Simulation summary

1. cubic HoAu2In (#225), Au-197 Mossbauer data: DFT-r2SCAN ΔEQ(Au) 0.00 mm/s
2. C18H12CuN6S4 (P-1): r2SCAN+rVV10 effective density of states for holes at T = 300 K 2.9e+20 cm^-3, separation of the two highest valence bands in the VBM spin channel 0.26 eV, separation of the valence-band edges of the two spin channels 0.24 eV
3. orthorhombic Ta3Ag (#65), at 8 GPa: DFT-r2SCAN D(E) averaged from about 0.2 eV below to about 0.2 eV above EF 0.754 states/eV per atom, average vF 4.225 10⁵ m/s, Hill-averaged shear modulus GH 66.28 GPa, Hill-averaged Young's modulus 179.9 GPa, Poisson's ratio from the Hill-averaged bulk and shear moduli 0.357, longitudinal wave velocity of the polycrystalline aggregate 4.338 km s⁻¹
4. tetragonal NaScVF6 (#102): r2SCAN+U width of the fully spin-polarized energy window below the VBM 4.92 eV, energy separation between the spin-up and spin-down conduction band minima 0.09 eV
5. orthorhombic Tb2SnS5 (#55): DFT-r2SCAN B0 85 GPa
6. MnZnSn4 (I4/mcm): r2SCAN with spin–orbit coupling magnetic anisotropy energy density 0.62 MJ/m³, magnetic anisotropy energy (MAE) 0.52 meV per magnetic atom
7. tetragonal Ga(NO2)(NO3)4 (#82): r2SCAN+rVV10 average net Bader charge per Ga atom 1.99 e, average net Bader charge per N atom 0.93 e, average net Bader charge per O atom -0.48 e
8. monoclinic Sr2YTaO6 (#14): PBE+D3 ΔEf -3.3 eV atom⁻¹
9. C6H26As2Mn3N8S6 (P-1): r2SCAN+rVV10 elastic modulus c45 -1.0 GPa, elastic modulus c46 -2.4 GPa, elastic modulus c56 -3.6 GPa
10. brannerite-type CdV2O6 (#12), vanadium-on-cadmium antisite: r2SCAN with HSE06 band edges (remark: further charges may be stable) ZPL of the conduction-band-to-defect transition (initial charge state +2) 1.95 eV, reorganisation energy λ for electron capture by a centre of charge +2 0.99 eV, ⟨ħω⟩ (e⁻ capture, initial q = +2) 25 meV, lower bound to the Huang-Rhys S factor for electron capture at a centre in charge state +2 40.4, classical electron capture barrier ΔEb (initial charge +2) 0.23 eV, PL band maximum ħω_max for radiative capture of a CBM electron in charge state +2 0.96 eV
11. orthorhombic Sb2SiO5 (#36): DFT-r2SCAN (remark: doubtful: it relaxed to a cell whose proportions differ from the given one's by over 8%) lowest zone-center optical phonon frequency (negative if imaginary) 54.51 cm-1, ε∞ (isotropic average) 4.266, isotropically averaged refractive index n(λ → ∞) 2.066
12. La2NHTe (I-4m2): r2SCAN shifted to the HSE06 gap calculated absorption threshold measured from the band-gap energy 0.09 eV, direct optical absorption onset E_onset at 10 μm⁻¹ 3.06 eV, absorption coefficient at 589 nm from direct transitions 1.6 per μm, photovoltaic efficiency limit of a 0.5 μm film from direct optical transitions 25.4 %